{"compound": "ordered Ta0.5Nb0.5N", "space_group": "Pm", "system": "ordered Pm structure with 33% unlike-atom pairs", "method": "DFT (PBEsol)", "density of states within about 0.4 eV of the Fermi level [states/eV per atom]": 0.137, "energy relative to the Pmm2 order with 25% unlike pairs [meV/atom]": -0.378}
{"compound": "corundum-type Ti2O3", "space_group": "R-3c", "system": "Au dopant on a Ti site, with 3.57% gold", "method": "r2SCAN meta-GGA", "remark": "doubtful: the average over energy may be far from the value at the Fermi level itself, and can even change the other way", "density of states within about 0.4 eV of the Fermi level [states/eV per atom]": 0.429}
{"compound": "Ru2Al3", "space_group": "I4/mmm", "system": "Li dopant on a Ru site, with 5.56% lithium", "method": "HSE12", "density of states within about 0.4 eV of the Fermi level [states/eV per atom]": 0.169}
{"compound": "Co4PtNi3", "space_group": "Pmma", "system": "neutral Pt on the Co site (site 1 of 2), supercell of 32 atoms", "method": "r2SCAN+rVV10", "density of states within about 0.4 eV of the Fermi level [states/eV per atom]": 0.833, "spin polarisation near the Fermi level [%]": -67.94, "net spin moment of the cell [μB]": 39.77, "largest spin moment on one atom [μB]": 2.062}
{"compound": "SrY2Sn9", "space_group": "P4/mmm", "system": "In dopant on a Sn site (site 1 of 4), on 1 of 18 sublattice sites", "method": "HSE06 hybrid DFT", "density of states within about 0.4 eV of the Fermi level [states/eV per atom]": 0.395}
{"compound": "L12 VCo3", "method": "DFT (PBEsol)", "density of states within about 0.4 eV of the Fermi level [states/eV per atom]": 0.993}
{"compound": "TiTa2Nb3N6", "space_group": "P3m1", "method": "DFT-LDA", "density of states within about 0.4 eV of the Fermi level [states/eV per atom]": 0.313}
{"compound": "Ta3Nb2N5", "space_group": "P-6m2", "system": "C substituting for N (next to 6 Nb), 20% C", "method": "DFT-LDA", "density of states within about 0.4 eV of the Fermi level [states/eV per atom]": 0.315}
{"compound": "La4Y2Ge3Se3", "space_group": "Cm", "method": "DFT (PBEsol)", "density of states within about 0.4 eV of the Fermi level [states/eV per atom]": 0.404, "energy relative to the C2/m order [meV/atom]": -3.720}
{"compound": "Co2Pt2Ni3Al7", "space_group": "P4/mmm", "method": "HSE06 hybrid DFT", "density of states within about 0.4 eV of the Fermi level [states/eV per atom]": 0.270}
{"compound": "C10H4Sb2S2", "space_group": "P21/c", "method": "rVV10", "density of states within about 0.4 eV of the Fermi level [states/eV per atom]": 0.097}
{"compound": "La2Pd6Zn", "space_group": "P-3m1", "system": "neutral La vacancy, 27-atom cell", "method": "SOGGA11", "density of states within about 0.4 eV of the Fermi level [states/eV per atom]": 0.436}